Computed values

Cs4Cr3Br2Cl10 (Cm) | r2SCAN (remark: the magnetic order is undecided) | total magnetic moment per atom 0.21 μ_B/atom
cesium hexafluoronickelate(IV) (Fm-3m) | PBEsol | lowest zone-center optical phonon frequency (negative if imaginary) 61.46 cm⁻¹